Computed values

- trigonal C1 Sc4 (P3̄m1): r2SCAN interband imaginary permittivity ε″ at 3 eV 11, interband imaginary permittivity ε″ at 5 eV 5.4
- orthorhombic Ba3 O9 Ti2 Zr1 (Cmmm), at a pressure of 6 GPa: B3LYP calculated energy gap 3.99 eV
- trigonal SrBr₂·6H₂O (P321): r2SCAN+rVV10 and r2SCAN main Raman peak position 3572 cm⁻¹, area percentage of the strongest Raman peak 31, Raman efficiency (strongest line) 140 ×10⁻⁹ per cm per sr, total Raman scattering efficiency 440 ×10⁻⁹ per cm per sr, average electronic dielectric constant 2.50
- tetragonal Br6 K2 Mo1 (I4/m): r2SCAN+U+rVV10 basal-plane hole effective mass 4.0 m₀, hole effective mass along c 1.6 m₀
- orthorhombic Au2 Ga1 In1 La2 Zn4 (C222): HSE06 electronic density of states near the Fermi level (within about 0.4 eV) 0.521 states/eV per atom
- zinc-blende GaAs (F-43m), B on Ga's site next to O on As's site: HSE06 (remark: B_Ga–O_As(-3) has rearranged away from the named sites; shallow levels aren't counted) minimum stable charge -3 e
- trigonal molybdenum sulfoselenide (MoSeS) (P3̄m1): r2SCAN + SOC (remark: The undoped crystal's own electrons and holes change the coefficient by 10 μV/K or more up to 10¹⁹ per cm³ at 900 K, and the second set's often at heavier doping and lower temperature too. Those values hang on the gap, and on giving electrons and holes the same relaxation time. r2SCAN usually makes a gap too narrow. HSE06 gives these bands a gap of 1.26 eV) intrinsic Seebeck coefficient at 600 K with DOS scattering 378 μV K⁻¹, intrinsic Seebeck coefficient at 900 K with DOS scattering 345 μV K⁻¹
- orthorhombic Cu3 Ge1 La4 (Pmm2): r2SCAN partial DOS of La 5d states at EF per eV and La atom 1.07, partial DOS of La 4f states at EF per eV and La atom 0.11, partial DOS of Cu 3d states at EF per eV and Cu atom 0.081, partial DOS of Ge 4s states at EF per eV and Ge atom 0.020, partial DOS of Ge 4p states at EF per eV and Ge atom 0.39
- BaLa2Te3 (P-3m1): r2SCAN+rVV10 formation enthalpy -1.92 eV atom⁻¹
- hexagonal Al3 B8 Li1 (P6/mmm): r2SCAN shear modulus G 100 GPa, modulus of elasticity in tension 248 GPa
- tetragonal Mo1 Pd6 Zn1 (P4/mmm), Zn_Pd× center (next to 4 Mo and 8 Pd), 32-atom supercell, referenced to the pure elements: r2SCAN+SOC (remark: doubtful: it includes the strain energy of another functional's geometry) ΔEf -0.16 eV
- In2Sn2Se5 (C2/m): r2SCAN+rVV10 hole mass 11° off the a-axis 0.32 m₀, effective hole mass parallel to b 1.2 m₀, effective mass of holes at 11° to the ab-plane normal 4.6 m₀
- tetragonal Cu2 Nb1 Sn4 Zr1 (P4mm): r2SCAN electric field gradient Vzz at Zr -1.84 ×10²¹ V/m², ηQ(Zr) 0.00, magnitude of the Zr quadrupole coupling constant 7.81 MHz, highest zero-field quadrupole resonance frequency of the Zr nuclei 2.34 MHz, electric field gradient Vzz at Nb -5.57 ×10²¹ V/m², ηQ(Nb) 0.00
- tetragonal Al1 C1 Fe2 Ni1 (P4/mmm): r2SCAN (remark: doubtful) formation enthalpy -0.08 eV atom⁻¹
- orthorhombic Mo1 Ti1 (Imma): r2SCAN (remark: metallic, and in good metals electrons carry most of the heat) Wiedemann–Franz electronic thermal conductivity at room temperature 24 W/m-K, Pugh's ratio B/G 3.43, longitudinal sound velocity 5.66 km/s, shear sound velocity 2.59 km/s, average sound velocity 2.92 km/s, Debye temperature θD 346 K, minimal lattice thermal conductivity (k_min) 0.95 W/m-K
- orthorhombic Co1 Ga1 O5 Sr2 (Cmc2₁): r2SCAN+U elastic modulus c11 220 GPa, elastic modulus c12 81.7 GPa, elastic modulus c13 61.9 GPa, elastic modulus c22 135 GPa, elastic modulus c23 85.1 GPa, elastic modulus c33 153 GPa
- cubic Cu3 La1 O4 (Pm3̄n): r2SCAN+U calculated total gap width in the non-metallic spin channel 1.32 eV
- orthorhombic In2 Sr1 Y3 (Pmc2₁): r2SCAN first-neighbor distance r(Y–In) 3.09 Å, nearest-neighbour spacing d(Sr–Sr) 3.51 Å
- rhombohedral Au1 Ni8 Sc3 (R3m): r2SCAN V/N 13.2 Å3/atom
- monoclinic La6 Sb1 Si2 Te3 (C2/m): r2SCAN+rVV10 interband imaginary permittivity ε″ at 3 eV 9.4, interband imaginary permittivity ε″ at 5 eV 9.2
- rhombohedral Bi1 La2 Te1 (R3̄m): r2SCAN+rVV10 (remark: metallic, and in good metals electrons carry most of the heat) Pugh's ratio B/G 1.87, longitudinal sound velocity 3.65 km/s, shear sound velocity 2.04 km/s, average sound velocity 2.27 km/s, Debye temperature θD 207 K, minimal lattice thermal conductivity (k_min) 0.40 W/m-K
- dinickel orthosilicate spinel, Ir_Si center, site fraction 1/4: LDA+U calculated gap between the highest occupied and lowest unoccupied levels 0.154 eV
- Ag2AlGeS4 (I-4): r2SCAN elastic modulus c11 74.6 GPa, elastic modulus c12 58.8 GPa, elastic modulus c13 55.1 GPa, elastic modulus c33 69.5 GPa, elastic modulus c44 -0.2 GPa, elastic modulus c66 13.7 GPa
- trigonal Sc₂CH₂ (P3̄m1), (0001) biaxial strain, ε = +0.5%: LDA (VWN) electronic density of states near the Fermi level (within about 0.2 eV) 0.152 states/eV per atom
- Si₄N₂O₅ glass, Hᵢ center: HSE06 (remark: this method failed its lab check in oxides; a learned potential made the glass; HSE06 spreads holes too much in silica; the carrier often lies away from the defect) σ[ε(+1/0)] over sites, level referenced to the VBM 0.59 eV, σ[ε(0/-1)] over sites, level referenced to the VBM 1.15 eV
- triclinic Co1 In1 O5 Te1 (P1̄): r2SCAN+U+rVV10 density 6.51 g/cm3, energy relative to competing phases 92 meV atom⁻¹
- Fm-3m TiN(100) on Fd-3m Ge(100): r2SCAN+rVV10 with HSE06 band edges (remark: this method failed a lab check: a barrier's change between two metals on one substrate) ΦBn 0.898 eV, ΦBp -0.227 eV [experiment: TiN on Ge: Schottky barrier for electrons = 0.18 eV (n-type, sputtered, annealed at 350 C, 1 nm Ti-Ge-N interlayer), Schottky barrier for holes = 0.5 eV (p-type, sputtered, annealed at 350 C, 1 nm Ti-Ge-N interlayer)]
- Lu2Ge2O7 (C2/m): GW (G0W0@r2SCAN) calculated direct gap Eg^dir 6.66 eV, Z(VBM) 0.79, renormalisation factor Z at the conduction-band minimum 0.85, calculated band gap including spin-orbit coupling 6.52 eV, calculated smallest direct gap including spin–orbit coupling (SOC) 6.55 eV
- monoclinic Ag2 In2 S6 Si1(010) surface (Cc), top layer S (out of SiS₄), then SiS₃ (out of SiS₄) and Ag, from the bulk band edges: r2SCAN surface EA 4.93 eV
- orthorhombic As4 Au2 Ba1 (Fddd): r2SCAN+rVV10 calculated energy gap 0.36 eV
- MgAgAs-type YAuPb, valence-band holes: r2SCAN + SOC (remark: The undoped crystal's own electrons and holes change the coefficient by 10 μV/K or more up to 10²⁰ per cm³ at 300 K, up to 10²⁰ at 600 K and up to 10²⁰ at 900 K, and the second set's often at heavier doping and lower temperature too. Those values, of which some even have their sign reversed, hang on the overlap, and on giving electrons and holes the same relaxation time. r2SCAN can close a real gap. HSE06 gives these bands no gap) Seebeck coefficient at room temperature and a carrier concentration of 1e+18 cm⁻³ -27 μV K⁻¹, Seebeck coefficient at room temperature and a carrier concentration of 1e+19 cm⁻³ -22 μV K⁻¹, Seebeck coefficient at room temperature and a carrier concentration of 1e+20 cm⁻³ 29 μV K⁻¹, Seebeck coefficient at room temperature and a carrier concentration of 1e+21 cm⁻³ 21 μV K⁻¹
- monoclinic Mn2 S1 Se3 (Pm), at T = 300 K: r2SCAN+rVV10 median speed of heat-carrying phonons along the lowest-κ direction 0.87 km/s, median lifetime of phonons carrying heat along the worst-conducting direction 31 ps